At the r2SCAN+U level, F6 Mn1 Pd2 (Pbca) shows a density of 5.69 g/cm³ and an energy above competing phases of 11 meV/atom.

According to r2SCAN meta-GGA, Al8 Ca1 Mn4 (I4/mmm) has a density of 3.81 g/cm³, an energy above competing phases of 16 meV/atom, a cohesive energy of 3.66 eV/atom and a states at Fermi level of 0.44 per eV per atom.

At the r2SCAN meta-GGA level, Mg2 Pt1 (P4/nmm) shows a density of 7.33 g/cm³, an energy above competing phases of 99 meV/atom, a cohesive energy of 3.67 eV/atom and a states at Fermi level of 0.34 per eV per atom.

According to rev-vdW-DF2, Pb2TeI2 (R-3m) has a density of 6.71 g/cm³ and an energy above competing phases of 9 meV/atom.

At the r2SCAN meta-GGA level, Co2 In9 K1 (P6/mmm) shows a density of 7.04 g/cm³, an energy above competing phases of 1 meV/atom, a cohesive energy of 2.77 eV/atom and a states at Fermi level of 0.23 per eV per atom.

At the r2SCAN+D3 level, Bi1 Nb1 O4 (Cc) shows a density of 7.28 g/cm³ and an energy above competing phases of 14 meV/atom. Experimentally, Bi1 Nb1 O4 (phase not stated) has a density of 7.297 g/cm³ (from XRD lattice parameters).

According to r2SCAN meta-GGA, Co2 Cu1 Ge1 (I4/mmm) has a density of 9.28 g/cm³, an energy above competing phases of 113 meV/atom, a cohesive energy of 4.25 eV/atom and a states at Fermi level of 0.67 per eV per atom.

At the r2SCAN meta-GGA level, Na2 O3 Te1 (Cc) shows a density of 4.13 g/cm³ and a cohesive energy of 3.73 eV/atom.

According to DFT (PBEsol), S8 Tl1 V5 (C2/m) has a density of 5.37 g/cm³ and a states at Fermi level of 0.61 per eV per atom. In experiments on S8 Tl1 V5 (C2), the density is 4.9 g/cm³ (measured density).

According to r2SCAN meta-GGA, Ba1 F1 H1 (F4̄3m) has a density of 4.30 g/cm³ and a cohesive energy of 4.14 eV/atom.

According to r2SCAN meta-GGA, YGe2 (P6/mmm) has a density of 6.01 g/cm³, a cohesive energy of 4.48 eV/atom and a states at Fermi level of 0.437 per eV per atom.

According to r2SCAN meta-GGA, antiperovskite Sc₃InB (Pm3̄m) has a density of 4.22 g/cm³, an energy above competing phases of 77 meV/atom, a cohesive energy of 4.62 eV/atom and a states at Fermi level of 0.83 per eV per atom.

According to DFT (PBE), Nd1 O3 Y1 (P3m1) has a density of 6.416 g/cm³, a mean distance to the nearest neighbour of 2.323 Å, a lattice constant a of 3.738 Å, a lattice constant c of 6.012 Å and a mean distance from the Y site to its 7 nearest neighbours of 2.410 Å.

At the DFT (PBE) level, As1 In1 O4 (Cmcm) shows a density of 5.10 g/cm³, an energy above competing phases of -69 meV/atom and a cohesive energy of 4.33 eV/atom.

According to r2SCAN+rVV10, La1 Li1 Po2 (P3̄m1) has a density of 6.96 g/cm³ and a cohesive energy of 3.99 eV/atom.

According to r2SCAN meta-GGA, Be4 Fe2 Ni1 Si2 (I4/mmm) has a density of 5.19 g/cm³, an energy above competing phases of 98 meV/atom, a cohesive energy of 4.48 eV/atom and a states at Fermi level of 0.27 per eV per atom.